First-principles data

## thiospinel CoRh2S4 (100) surface
r²SCAN+rVV10 results
surface formation energy: 1.25 J/m2

## FeNiPdRh (No. 47)
r2SCAN meta-GGA results
μ0M: 1.21 T
degree of spin polarisation at the Fermi energy: -26 %

## SrInSnBi (Pmmm)
r²SCAN+rVV10 results
barycentre of the filled part of the Sn 5p band referenced to the Fermi energy: -2.37 eV
6s orbital population per Bi atom (occupied states): 1.8
barycentre of the filled part of the Bi 6s band referenced to the Fermi energy: -10.88 eV
6p orbital population per Bi atom (occupied states): 3.5
barycentre of the filled part of the Bi 6p band referenced to the Fermi energy: -2.49 eV

## Ba3Tm2ReO9 (P-3m1)
r2SCAN meta-GGA results
remark: 4f levels left out
N(EF) including spin-orbit coupling: 0.14 per eV per atom

## Pt3RhW (No. 15)
r2SCAN meta-GGA results
ρλ product along the least favorable axis: 19.4 ×10⁻¹⁶ Ω m²

## Ca3Sn2S7 (P63), at 600 K
r²SCAN+rVV10 results
median speed of heat-carrying phonons along the lowest-κ direction: 1.7 km s⁻¹
τ_median of heat carriers along the axis of smallest κ: 13 ps

## Zr3Rh7Si4 (C2/m), Zr 3d core level, reference: zirconium, in space group 194
r2SCAN meta-GGA results
core-level binding energy referenced to the Fermi level: 179.57 eV
XPS binding energy shift: 0.77 eV
initial-state BE shift: 0.67 eV
relaxation contribution to the binding energy shift: 0.10 eV

## AsLaNNi2 (No. 63)
r2SCAN meta-GGA results
mean Bader charge on lanthanum atoms: 1.73 e
mean Bader charge on nickel atoms: 0.19 e
mean Bader charge on arsenic atoms: -0.59 e
mean Bader charge on nitrogen atoms: -1.51 e

## Li4Cr3(CO3)6 (P-1)
r²SCAN+U results
ΘCW: 11 K

## B2K2Se7 (No. 15)
r²SCAN+rVV10 results
computed smallest direct band-gap energy Eg,dir: 2.14 eV

## ClIK (No. 8)
r2SCAN meta-GGA results
modulus of rigidity (Hill average): 2.67 GPa
Hill-averaged Young's modulus: 7.28 GPa
Poisson's ratio νH in the Hill approximation: 0.366
longitudinal wave speed cL in a polycrystal: 2.157 km s⁻¹
transverse sound velocity vt of the polycrystalline aggregate: 0.990 km s⁻¹

## C10H11N3O (No. 9)
r²SCAN+rVV10 results
E_hull: 244 meV/atom
cohesive energy: 4.86 eV per atom
ρ_calc: 1.35 g/cm³

## 2H-YCuO2 (P63/mmc), +0.8% uniaxial strain along [0001]
r2SCAN meta-GGA results
lowest zone-centre optic mode frequency (negative when imaginary): 41.25 cm⁻¹
mean electronic dielectric constant ε∞: 4.627
zero-frequency electronic refractive index (directional average): 2.151
birefringence (ne − no): -0.149

## AgInTe2 (No. 122), F(Te), in the growth environment that most promotes this defect
r²SCAN+rVV10 with HSE06 band edges results
ΔEf(q = +1) with the Fermi energy at the VBM: 1.04 eV
ΔEf(q = 0) with the Fermi energy at the VBM: 1.97 eV
ΔEf(q = -1) with the Fermi energy at the VBM: 2.40 eV

## C10H4I2N4S4 (No. 14)
DFT-LDA results
me*: 1.33 mₑ

## AsCl2S4Tl5 (No. 38)
r²SCAN+rVV10 shifted to the HSE06 gap results
computed onset–gap separation (E_onset − E_gap): 0.23 eV
energy at which direct absorption first reaches 10 per micrometre: 2.48 eV
α at 589 nm (direct transitions only): 0.18 per μm
limiting efficiency of a 0.5-micrometre-thick solar cell based on the direct absorption spectrum: 17.2 %

## MgPd2Y (No. 123)
r2SCAN meta-GGA results
L* value: 78
a* coordinate in CIELAB color space: 1
CIELAB b* (+ yellow, − blue): 9
C*: 9

## Ag2AuIn2Pd2 (No. 12)
r2SCAN meta-GGA results
Bader volume averaged over Pd sites: 17.3 Å³
Bader volume averaged over Ag sites: 16.9 Å³
Bader volume averaged over Au sites: 21.7 Å³
Bader volume averaged over In sites: 17.1 Å³

## Cd4SSe2Te (No. 121), V(Se), in the growth environment that most promotes this defect
r²SCAN+rVV10 with HSE06 band edges results
remark: further charges may be stable
ΔEf(q = +2) with the Fermi energy at the VBM: -0.27 eV
ΔEf(q = +1) with the Fermi energy at the VBM: 1.15 eV
ΔEf(q = 0) with the Fermi energy at the VBM: 1.46 eV

## BaIn3Mg (No. 107)
r²SCAN+rVV10 results
computed band gap: 0.00 eV

## AsTa (No. 109)
r²SCAN + spin-orbit coupling results
remark: The undoped crystal's own electrons and holes change the coefficient by 10 μV/K or more up to 10²⁰ per cm³ at 300 K, up to 10²⁰ at 600 K and up to 10²¹ at 900 K, and the second set's often at heavier doping and lower temperature too. Those values, of which some even have their sign reversed, hang on the overlap, and on giving electrons and holes the same relaxation time. r2SCAN can close a real gap. HSE06 gives these bands no gap
undoped thermopower S at 300 K with relaxation time inversely proportional to the DOS: 63 uV/K
undoped thermopower S at 600 K with relaxation time inversely proportional to the DOS: 53 uV/K
undoped thermopower S at 900 K with relaxation time inversely proportional to the DOS: 41 uV/K

## HgGa4As4Se (R3m)
HSE06 hybrid DFT results
computed band gap: 0.95 eV

## F8Ga2InLi (No. 147)
r2SCAN meta-GGA results
conduction-band effective mass parallel to the ab plane: 0.81 mₑ
me*[001]: 0.56 mₑ

## YWN3 (C2/c), at 5 GPa
HSE06 hybrid DFT results
cell volume per atom: 14.0 Å3/atom